DFT results

* Si2(CN2)N2 (space group Aea2), O on N's site, site 8b at 0.03 0.09 0.06: hybrid DFT (HSE06) zero-phonon transition energy for electron capture by the q = +1 defect 2.98 eV, classical barrier for electron capture by multiphonon emission at a center of charge +1 0.01 eV
* Sb4(P2Se6)3 (space group P21/c, No. 14), Se monovacancy, Wyck. 4e, frac. coords [0.13, 0.15, 0.06]: r²SCAN+rVV10 with HSE06 band edges zero-phonon transition energy for electron capture by the q = +2 defect 1.57 eV, reorganization energy for electron capture by the q = +2 defect 0.99 eV, average phonon energy for electron capture in charge state +2 19 meV, lower bound on the Huang–Rhys factor S for electron capture in charge state +2 51.4, classical barrier for electron capture by multiphonon emission at a center of charge +2 0.09 eV, luminescence peak if a centre of charge +2 captures an electron radiatively 0.58 eV
* RbBSe3 (space group P21/c, No. 14), Se-site As, Wyck. 4e, frac. coords [0.44, 0.68, 0.68]: r²SCAN+rVV10 with HSE06 band edges zero-phonon transition energy for electron capture by the q = 0 defect 1.62 eV, reorganization energy for electron capture by the q = 0 defect 0.89 eV, average phonon energy for electron capture in charge state 0 18 meV, lower bound on the Huang–Rhys factor S for electron capture in charge state 0 48.7, classical barrier for electron capture by multiphonon emission at a center of charge 0 0.15 eV, luminescence peak if a centre of charge 0 captures an electron radiatively 0.73 eV
* ordered In0.875Ga0.125P (space group F-43m, No. 216), P-on-Ga antisite: r²SCAN+rVV10 with HSE06 band edges (remark: further charges may be stable) zero-phonon transition energy for electron capture by the q = +2 defect 0.77 eV, reorganization energy for electron capture by the q = +2 defect 0.20 eV, average phonon energy for electron capture in charge state +2 30 meV, lower bound on the Huang–Rhys factor S for electron capture in charge state +2 6.9, classical barrier for electron capture by multiphonon emission at a center of charge +2 0.40 eV, luminescence peak if a centre of charge +2 captures an electron radiatively 0.57 eV
* Cu2HgO4 (space group I41/a), O vacancy: r²SCAN with HSE06 band edges (remark: further charges may be stable) zero-phonon transition energy for electron capture by the q = +2 defect 1.10 eV, reorganization energy for electron capture by the q = +2 defect 0.11 eV, luminescence peak if a centre of charge +2 captures an electron radiatively 0.99 eV, 300 K emission peak width (FWHM) for capture of a CBM electron by the +2 charge state 0.18 eV
* brannerite-type MgV2O6 (space group C2/m), Dy on Mg's site: r²SCAN with HSE06 band edges (remark: further charges may be stable) ZPL for capture of a valence-band hole (initial charge state 0) 3.12 eV, Franck-Condon shift d_FC for capture of a hole by a center of charge 0 0.50 eV, average phonon energy for hole capture in charge state 0 85 meV, classical nonradiative hole-trapping barrier (defect charge 0 before capture) 3.41 eV, peak emission energy E_em for hole capture at charge 0 (if radiative) 2.62 eV, emission FWHM at 300 K for hole capture in charge state 0 0.50 eV
* BaPdTeO6 (space group P312, No. 149), O-site N: r²SCAN with HSE06 band edges ZPL for capture of a valence-band hole (initial charge state -1) 2.56 eV, Franck-Condon shift d_FC for capture of a hole by a center of charge -1 0.71 eV, average phonon energy for hole capture in charge state -1 52 meV, lower-bound Huang-Rhys factor for capture of a hole by the defect with charge -1 13.6, classical nonradiative hole-trapping barrier (defect charge -1 before capture) 1.19 eV, peak emission energy E_em for hole capture at charge -1 (if radiative) 1.84 eV
* α-silicon nitride, Si-site vanadium, 6c position, (x, y, z) = (0.08, 0.51, 0): hybrid DFT (HSE06) zero-phonon transition energy for electron capture by the q = 0 defect 3.44 eV, reorganization energy for electron capture by the q = 0 defect 0.79 eV, average phonon energy for electron capture in charge state 0 113 meV, lower bound on the Huang–Rhys factor S for electron capture in charge state 0 7.1, classical barrier for electron capture by multiphonon emission at a center of charge 0 2.21 eV, luminescence peak if a centre of charge 0 captures an electron radiatively 2.65 eV